Computed values

MgGa2SnN4 [I-42m, #121] / r²SCAN+rVV10 / weight gain in the first step of magnesium uptake: 14.4 %